Q: What does DFT-r2SCAN give for SrAs (P-62m)?
A: The refractive index for light polarized perpendicular to the c axis is 2.454 and the refractive index for light polarized along the c axis is 3.168.

Q: What does DFT-r2SCAN give for orthorhombic BiBO?
A: The refractive index n_a (E ∥ a) is 2.013, the refractive index for light polarized along the b axis is 2.031 and the refractive index for light polarized along the c axis is 2.069.
Experimentally, BiB3O6 (C2) has a refractive index of 1.919 (single crystal, greatest principal value) and a refractive index of 1.7585 (single crystal, least principal value).

Q: What does r2SCAN and r2SCAN+rVV10 give for InMgCuTe3 (No. 8)?
A: The refractive index for light polarized along the b axis is 2.884, the refractive index with the optical electric field at polar angle 89° from the z-axis and azimuthal angle 180° from the x-axis is 2.906 and the refractive index with the optical electric field at polar angle 1° from the z-axis and azimuthal angle 0° from the x-axis is 2.934.

Task: estimate the r2SCAN and r2SCAN+rVV10 result for HgTl2SiSe4 (No. 121).
Answer: refractive index for light polarized perpendicular to the c axis 2.874 and refractive index for light polarized along the c axis 3.064